Computed values

With PBEsol+SOC, we obtain for NiAgPd2Sn2 (P3m1) a mean density of states in a window of roughly ±0.2 eV centred on EF of 0.333 states/eV per atom.
Calculations on Z-phase NbCrN (+1.5% shear deformation between [100] and [001]) with GGA-PBEsol yield a mean density of states in a window of roughly ±0.2 eV centred on EF of 0.375 states/eV per atom, an elastic strain energy of 0.984 meV atom⁻¹ and a τ of 1.909 GPa.
With SCAN+rVV10, we obtain for NbSn2S2Se4 (P3m1) ((0001) in-plane biaxial strain of -2.4%) a mean density of states in a window of roughly ±0.2 eV centred on EF of 0.506 states/eV per atom, an elastic strain energy of 14.15 meV atom⁻¹ and an average in-plane stress (tensile positive) of -4.098 GPa.
Calculations on La2PdZnAs2O2 (P-4m2) with HLE17 yield a mean density of states in a window of roughly ±0.2 eV centred on EF of 0.513 states/eV per atom.
With r²SCAN, we obtain for Rh2Ru (Immm) a mean density of states in a window of roughly ±0.2 eV centred on EF of 0.920 states/eV per atom, an average Fermi velocity of 4.990 10⁵ m/s, a Voigt–Reuss–Hill shear modulus of 190.1 GPa, a VRH Young's modulus of 471.6 GPa, a Voigt-Reuss-Hill Poisson ratio ν_VRH of 0.240 and a polycrystalline longitudinal sound velocity of 6.693 km/s.
With GFN1-xTB (tight binding), we obtain for niobium disulfide (NbS2) (R-3m) (pressurized to 0.5 GPa) a mean density of states in a window of roughly ±0.2 eV centred on EF of 1.069 states/eV per atom and an average Fermi velocity of 2.003 10⁵ m/s.
Calculations on LaCu2Ni3 (P6/mmm) with r²SCAN yield a mean density of states in a window of roughly ±0.2 eV centred on EF of 0.557 states/eV per atom.
Calculations on NbCu3Al (Cmcm) (-1.5% axial strain in the [001] direction) with r²SCAN+SOC yield a mean density of states in a window of roughly ±0.2 eV centred on EF of 0.439 states/eV per atom.